2H-AgInO2 in P63/mmc
functional: r2SCAN
cell volume: 118.2 Å³
number of formula units Z: 2
volume per atom: 14.77 Å³

TiZrMgO5 in Cmc2_1, orthorhombic
functional: SevenNet-0+D3(BJ) (machine-learned potential)
unit cell volume: 402.5 Å³
number of formula units Z: 4
volume per atom: 12.58 Å³

Bi24TaAs7S48 in P1
functional: r²SCAN+rVV10
unit cell volume: 2025 Å³
number of formula units Z: 1

Ag6ZrHf in Pmm2, orthorhombic
functional: r2SCAN
unit cell volume: 144.7 Å³
number of formula units Z: 1

manganese bismuth telluride in R-3m, rhombohedral
functional: r²SCAN+rVV10
volume of the conventional unit cell (hexagonal axes, 21 atoms): 671.4 Å³

InTe2 in P-3m1, trigonal
functional: r²SCAN+rVV10
unit cell volume (3 atoms): 90.18 Å³

CuBa3 in P4/mmm, tetragonal
functional: r2SCAN
conventional cell volume: 185.2 Å³
number of formula units Z: 1

NbSi in F-43m, cubic
functional: MACE-MPA-0 (machine-learned potential)
unit cell volume (8 atoms): 194.0 Å³
volume per atom: 24.25 Å³

Hg2CdO6S in P-1, triclinic
functional: r2SCAN
cell volume (Z = 2): 295.4 Å³
volume per atom: 14.77 Å³

Nb5Ge2B in I4/mcm, tetragonal
functional: r2SCAN
conventional cell volume (Z = 4): 497.3 Å³

titanium monosulphide in P-6m2, hexagonal
functional: PBE
conventional cell volume (Z = 1): 29.76 Å³

Ga2MgTe2Se2 in P1, triclinic
functional: r²SCAN+rVV10
unit cell volume (7 atoms): 199.4 Å³

Al2SrSi2 in P-3m1, trigonal
functional: PET-OMAD-S (machine-learned potential)
cell volume V (5 atoms): 110.7 Å³

CsCl-type ruthenium monoaluminide
functional: PBE
cell volume: 27.10 Å³
number of formula units Z: 1

Au2Pd6Ti in C2/m, monoclinic
functional: r2SCAN
cell volume V: 277.4 Å³
number of atoms in the cell: 18
volume per atom: 15.41 Å³

Pb3Zn2S5 in R3m
functional: r²SCAN+rVV10
unit-cell volume (hexagonal axes, Z = 3): 723.9 Å³
volume per atom: 24.13 Å³

CoRuVSi3 in R3m, rhombohedral
functional: SevenNet-0 (machine-learned potential)
unit cell volume (hexagonal axes): 258.6 Å³
number of atoms in the cell: 18
volume per atom: 14.37 Å³

HgAuS in Cmcm, orthorhombic
functional: r2SCAN
unit cell volume: 299.8 Å³
number of atoms in the cell: 12
volume per atom: 24.99 Å³

SnIn2Te in I-42d, tetragonal
functional: r²SCAN+rVV10
conventional cell volume: 573.9 Å³
number of atoms in the cell: 16

ordered MgSn0.5Ge0.5N2 in Pc, monoclinic
functional: HSE06
volume of the conventional unit cell: 203.8 Å³
number of atoms in the cell: 16

nickel(II) metaphosphate in C2/m, monoclinic
functional: HSE06
cell volume (18 atoms): 231.9 Å³

InBN2 in P3m1, trigonal
functional: r2SCAN
conventional cell volume: 42.24 Å³
number of formula units Z: 1
volume per atom: 10.56 Å³

Mg5Ag9 in Pmma
functional: r2SCAN
cell volume V: 496.7 Å³
number of formula units Z: 2

PbCaK2O4 in P2/m, monoclinic
functional: optB88-vdW
conventional cell volume (8 atoms): 129.3 Å³
volume per atom: 16.16 Å³